Computed values

Compound & Symmetry & Functional & Computed onset above band gap [eV] & Onset of direct absorption at 10 per μm [eV] & Direct absorption at 589 nm [per μm] & Efficiency of an ideal solar cell 0.5 μm thick by direct absorption [%] \\
\hline
CuN$_4$H$_{12}$I$_4$ & #12 & r2SCAN+rVV10 shifted to the HSE06 gap & 0.01 & 2.75 & 0.00 & 12.9 \\
ZnInCrS4 & Imma & r2SCAN shifted to the HSE06 gap & 0.47 & 3.15 & 0.00 & 5.8 \\
Na$_2$Hg$_2$OsO$_6$ & #12 & r2SCAN shifted to the HSE06 gap & 0.13 & 3.75 & 0.00 & 15.5 \\